| Crystal | Method | Remark | EWF [eV] |
|---|---|---|---|
| crystalline Ni₃Pd/a-HfO₂ stack, with 2 O/nm² at the interface | r2SCAN | a learned potential made the glass; this method failed its lab check | 4.914 |
| crystalline Mo₃HfN₄/a-ZrO₂ stack, with 7 O/nm² at the interface | r2SCAN | a learned potential made the glass; this method failed its lab check | 3.797 |